First-principles data

MnTiSnO6 (space group P4_2nm, No. 102) by r²SCAN+U and HSE06 → static dielectric constant 25
KMg2BiSe(001) slab (space group P2_1/m, No. 11) by r²SCAN+rVV10 → surface ionization energy 3.0 eV
BaNi3Ga2 (space group C2/m, No. 12) by r2SCAN meta-GGA → colour CIELAB (L*) 78, colour CIELAB (a*) 0.00, colour CIELAB (b*) 5, colour CIELAB (C*) 5
Ta3CoAl2N (space group Fd-3m, No. 227) by r2SCAN meta-GGA → states at the Fermi level 0.47 per eV per atom
Ca2AsI (space group R-3m, No. 166), 300 K by r²SCAN+rVV10 → cubic forces at classical thermal displacements percent of harmonic 19, four phonon percent of heat carrying phonons scattering 13, tunnelling percent of conductivity 3
Ba2BO3Br (space group P-3m1), Ge substituting for B, 1 in 6 by MS2 → net spin moment of the cell 1 μB, largest spin moment on one atom 0.288 μB
ScPaVO6 (space group C2) by r2SCAN meta-GGA → net magnetic moment 0.1 μB per atom
TiAl(110) (P4/mmm) with a TiN(100) (Fm-3m) overlayer by r²SCAN+rVV10 → work of separation 2.00 J/m², shortest distance across 2.09 Å, contact potential -1.38 eV
In3AsSe3 (space group Cm, No. 8), vacancy on the arsenic sublattice by r²SCAN+rVV10 with HSE06 band edges (remark: further charges may be stable) → zero phonon line (electron capture at charge 0) 0.56 eV, relaxation energy (electron capture at charge 0) 0.47 eV, mean phonon energy (electron capture at charge 0) 15 meV, lower bound on the Huang Rhys factor (electron capture at charge 0) 31.6, classical barrier to nonradiative capture (electron capture at charge 0) 0.00 eV
TiVGa(11-24) slab (space group P6_3/mmc, No. 194) by DFT (PBEsol) → work function 4.1 eV
Nb3S5(100) slab (space group P1, No. 1), terminated by NbS over S and NbS by r2SCAN meta-GGA → work function 5.0 eV
Y4O4S3 (space group Amm2, No. 38) by r2SCAN meta-GGA → isochoric specific heat at 298 K 0.446 J/(g K)
Rb2PbCoO4 (space group I-4, No. 82) by r²SCAN+U shifted to the HSE06 gap → refractive index at long wavelengths 2.12, electronic permittivity 4.51, refractive index at 589 nm 2.43, birefringence at long wavelengths 0.037, birefringence at 589 nm 0.423, onset of direct absorption at 1 per μm 1.41 eV
cadmium telluride (space group R-3m, No. 166) by r²SCAN+rVV10 → energy above hull 118 meV/atom, cohesive energy 2.32 eV/atom, density 5.41 g/cm³, formation energy with spin-orbit coupling -0.391 eV/atom [experimental value: CdTe (F-43m): formation enthalpy = -23.5 kcal/mol, or -0.51 eV/atom (298 K); CdTe (ZnS type, F-43m): cohesive energy = 99 kcal/mol (atomization enthalpy at 298 K, thermochemical cycle); CdTe (cubic, F-43m): density = 5.86 g/cm³]
PtZr on amorphous ZrO2 by r²SCAN with HSE06 band edges (remark: a learned potential made the glass; doubtful) → hole barrier 4.09 eV
beta-strontium imide by r2SCAN meta-GGA → density 4.10 g/cm³, energy above competing phases -120 meV/atom, cohesive energy 3.79 eV/atom
AgSbCl6 (space group P4_2/m, No. 84), 121Sb Mössbauer parameters by r²SCAN+rVV10 → isomer shift against InSb (Sb) 4.37 mm/s, quadrupole coupling (Sb) 1.35 mm/s, field gradient Vzz (Sb) -3.07 ×10²¹ V/m², field gradient's asymmetry (Sb) 0.07
YNi3Al9 (space group R32), neutral Ni vacancy, Ni-rich by r2SCAN meta-GGA → unrelaxed formation energy 3.09 eV, change of net moment 0.0 μB
TiIrGa5 (space group P4/mmm, No. 123) by DFT (PBEsol) → volume 16 Å³ per atom
ZrGeO4 (space group I41/amd), -0.5% biaxial strain in the (001) plane by DFT-LDA → calculated smallest direct gap 4.340 eV
Ca3Mo2O7 (space group Cc) by r²SCAN+U → spontaneous polarisation 13.0 μC/cm², switching barrier upper bound 22.6 meV/atom
Hf2ON2 (space group P1, No. 1), carbon at the oxygen position, crystallographic site 1a located at 0.24, 0.78, 0.74 by r²SCAN with HSE06 band edges (remark: further charges may be stable) → emission width at 300 K (electron capture at charge -1) 0.53 eV
Ta2Nb6V (space group P-1) by r2SCAN meta-GGA → states at the Fermi level per eV per atom of its element (Ta 5d) 1.11, states at the Fermi level per eV per atom of its element (Nb 4d) 1.04, states at the Fermi level per eV per atom of its element (V 3d) 1.20
tetragonal CsAuCl3 perovskite by r²SCAN+rVV10 → mean phonon frequency (Cs) 47 cm-1, mean phonon frequency (Au) 96 cm-1, mean phonon frequency (Cl) 162 cm-1